orthorhombic Cs₂Te₂ in Pbam, orthorhombic, point defect I_Te, at the allowed chemical potentials that minimize its formation energy by r2SCAN+rVV10 with HSE06 band edges → formation energy at the VBM for charge state +1 0.37 eV, formation energy at the VBM for charge state 0 0.95 eV, formation energy at the VBM for charge state -1 1.85 eV